DFT results

Formula & Space group & Method & Result \\
\hline
Ta-V-Mo-Fe compound TaVMoFe & F-43m, cubic & r2SCAN & ⟨V_Bader⟩(Ta) 15.3 Å³; ⟨V_Bader⟩(V) 10.8 Å³; ⟨V_Bader⟩(Mo) 18.1 Å³; ⟨V_Bader⟩(Fe) 14.2 Å³ \\
SnB2S4 & Cccm & r2SCAN & ⟨V_Bader⟩(Sn) 23.4 Å³; ⟨V_Bader⟩(B) 3.7 Å³; ⟨V_Bader⟩(S) 25.0 Å³ \\